Calculations on CdBeSSe (space group Pmn2_1) with GGA-PBEsol yield a unit-cell volume of 162.9 Å³, a number of atoms in the cell of 8 and a volume per atom of 20.36 Å³. With HISS, we obtain for SrZnInGa2 (space group Imm2) a unit-cell volume of 222.8 Å³ and a number of atoms in the cell of 10. With r²SCAN, we obtain for SeO3 (space group R-3c) a unit-cell volume (hexagonal axes, 24 atoms) of 229.1 Å³ and a volume per atom of 9.546 Å³. Calculations on Ba2Mn2As2O (space group P-4m2) with r²SCAN yield a unit-cell volume of 167.9 Å³ and a number of formula units Z of 1.